Compound & Symmetry & Theory & Result \\
\hline
BiMnO4 & #13 & r2SCAN+U & volume of the conventional unit cell 307.0 Å³; number of formula units Z 4 \\
Ac2Pd2Au & #65 & DFT (r2SCAN) & volume of the conventional unit cell (10 atoms) 260.2 Å³ \\
Ba2Zn2TiN4 & #132 & r2SCAN+rVV10 & volume of the conventional unit cell (Z = 2) 283.3 Å³; volume per atom 15.74 Å³ \\
FrNa2BS3 & #59 & r2SCAN+rVV10 & volume of the conventional unit cell (14 atoms) 347.2 Å³ \\
VPt2Al & #225 & AM05 & volume of the conventional unit cell 231.4 Å³; number of atoms in the cell 16 \\
TiVSiGe & Pm & DFT-PBEsol & volume of the conventional unit cell 56.49 Å³; number of atoms in the cell 4 \\
Sr2Ir4CuSb3 & #115 & DFT-PBEsol & volume of the conventional unit cell (10 atoms) 204.8 Å³ \\
Sb(TeO3)F & #4 & r2SCAN+D4 & volume of the conventional unit cell (Z = 2) 185.4 Å³ \\
CsK3H4 & Pm-3m & DFT-PBEsol & volume of the conventional unit cell 198.9 Å³; number of formula units Z 1; volume per atom 24.86 Å³ \\
Ti4C2SbP & #187 & DFT (r2SCAN) & volume of the conventional unit cell (8 atoms) 109.8 Å³; volume per atom 13.73 Å³ \\
La2SnO5 & #62 & hybrid DFT (HSE06) & volume of the conventional unit cell 521.0 Å³; number of formula units Z 4 \\
Sb2Se2Te & #160 & r2SCAN+D3(BJ) & volume of the conventional unit cell (hexagonal axes) 432.6 Å³; number of atoms in the cell 15; volume per atom 28.84 Å³ \\
NiPd3Au3In2 & #8 & HSEsol & volume of the conventional unit cell 285.5 Å³; number of formula units Z 2 \\
Sc2Au3P4 & Cm & r2SCAN+rVV10 & volume of the conventional unit cell 3011 Å³; number of formula units Z 16 \\
K2MgCdBi2 & #115 & PET-OMAD-S (machine-learned potential) & volume of the conventional unit cell (6 atoms) 196.4 Å³ \\
Y2In2Sc4AlGa3N12 & #5 & MACE-MPA-0 (machine-learned potential) & volume of the conventional unit cell 560.7 Å³; number of atoms in the cell 48 \\
TiSiC2 & R3m & DFT (r2SCAN) & volume of the conventional unit cell (hexagonal axes) 561.7 Å³; number of atoms in the cell 48 \\
BAlAsBi & R3m & DFT-PBEsol & volume of the conventional unit cell (hexagonal axes, Z = 3) 261.5 Å³ \\
WTc2Ru5 & #38 & DFT (r2SCAN) & volume of the conventional unit cell 223.0 Å³; number of atoms in the cell 16 \\
YNbMo2 & #10 & DFT-PBEsol & volume of the conventional unit cell (Z = 1) 73.53 Å³ \\
RuPd2NiSi4 & #6 & PET-MAD-S 1.6 (machine-learned potential) & volume of the conventional unit cell (8 atoms) 109.4 Å³ \\
zinc-blende GaP & F-43m & PET-MAD-S 1.6 (machine-learned potential) & volume of the conventional unit cell 161.7 Å³; number of formula units Z 4 \\
SrPt3Al5 & #63 & DFT (r2SCAN) & volume of the conventional unit cell 674.3 Å³; number of atoms in the cell 36 \\
Co2Pd3Mn4 & #12 & MACE-MPA-0 (machine-learned potential) & volume of the conventional unit cell (18 atoms) 249.2 Å³ \\